Crystal; Space group; Case; Functional; Result
RhPt4Ga3; Pbam; -; PBE; V/N 15.0 Å3/atom
Tl₄Pb₃P₄S₁₅; P1; -; r2SCAN; "volumetric mass density 4.77 g/cm^3; E_compound − E_competing phases 35 meV per atom; E_coh 3.37 eV per atom"
LiInGeO₄; Imma; -; HSE06; calculated band gap 4.13 eV
LiTl2InF6; Fm-3m; -; DD-RSH-CAM with spin-orbit coupling; calculated band gap 6.72 eV
K₂Zn; Pnma; -; r2SCAN+rVV10; formation energy per atom 0.12 eV per atom
Cd₆S₃Se₂Te; Cm; -; PBEsol; calculated minimum direct energy gap 0.391 eV
WSeS; C2/m; sheet, 3 layers; PET-OMAD-S+D3(BJ) (machine-learned potential); cleavage energy E_cl 0.93 J m-2
Pd₂PtH₂; P-3m1; -; r2SCAN; V/N 10.5 Å3/atom
FeCuAl2; Fm-3m; -; r2SCAN; "volumetric mass density 5.72 g/cm^3; E_coh 4.17 eV per atom; density of states at the Fermi level 0.32 per eV per atom"
NaBaSb; P-62m; -; r2SCAN; "volumetric mass density 4.39 g/cm^3; E_compound − E_competing phases -76 meV per atom; E_coh 2.96 eV per atom"
TmPdAl; Pnma; -; r2SCAN; formation energy per atom -0.95 eV per atom
ZnGaPS; R3m; (11-20) facet, 7.6-Å-thick slab; r2SCAN; surface electron affinity 3.66 eV